First-principles data

At the r²SCAN level, triclinic TiGe4O10 (No. 2) shows a magnetization M of 0.0 Bohr magnetons per atom.
According to r²SCAN+rVV10, triclinic C3H14FGe2InN2O7 (No. 2) has an average QTAIM atomic volume of N of 13.4 Å³, an average QTAIM atomic volume of H of 4.2 Å³, an average QTAIM atomic volume of In of 11.9 Å³, an average QTAIM atomic volume of Ge of 8.0 Å³, an average QTAIM atomic volume of C of 8.0 Å³ and an average QTAIM atomic volume of O of 17.2 Å³.
According to HSE06@PBE, orthorhombic H3GaNF3 (No. 39) (+2.25% biaxial strain in the (010) plane) has a computed lowest direct bandgap of 7.596 eV.
At the PBEsol level, Cu2CoCrO4 (P-3m1) (spins parallel) shows a maximum local spin moment of 2.773 μ_B.
According to r²SCAN, Y4CuIn3 (P4/mmm) has a (ρλ)_max (worst transport axis) of 31.8 ×10⁻¹⁶ Ω m².
At the r²SCAN shifted to the HSE06 gap + SOC level, orthorhombic BiSrLi (No. 62) shows a long-wavelength limit of the optical refractive index n_∞ of 3.25, a clamped-ion dielectric permittivity ε(∞) of 10.6, a refractive index at 589 nm of 3.82, a birefringence Δn at long wavelengths of 0.060, a birefringence at 589 nm of 0.298 and a photon energy at which the direct absorption coefficient reaches 1 μm⁻¹ of 0.99 eV.
At the r²SCAN+rVV10 level, CdSe(110) (F-43m) on ZrSiO4(100) (I4_1/amd) shows an ideal work of separation of 0.76 J/m^2, a shortest interatomic distance across the interface of 2.26 Å and an interface dipole of -0.07 eV.
At the HSE06 level, a K atom occupying a Ba lattice site (KBa) in double perovskite TaInBa2O6 (remark: further charges may be stable) shows a (−/+) charge transition level above the VBM of 0.41 eV and a (−/+) charge transition level below the CBM of 5.47 eV.
At the TPSS level, cubic TaCa2ScO6 (No. 225) shows a V/N of 13 Å³/atom.
According to r²SCAN, DyCuPb (P63mc) has a plasma energy ħω_p of 2.0 eV, a root mean square electron velocity on the Fermi surface of 0.54 ×10⁶ m/s, a density of states at the Fermi level for both spins of 0.12 per eV per atom, an electron–phonon coupling constant λ of 0.08, a transport e-ph coupling strength (λ_tr) of 0.09 and a λ_tr-weighted median phonon energy of 12 meV.
According to r²SCAN+rVV10, Co(0001) on TiO2-ended BaTiO3(001) (cubic perovskite structure) has a metal–substrate distance of 1.91 Å.
At the MS-PBEl level, a neutral Al-on-Ga antisite (site 4 of 5) in Ga5Al3P5As3 (P1) (32-atom cell, from the pure elements) (remark: doubtful: it includes the strain energy of another functional's geometry) shows a formation energy E_f of -0.2 eV.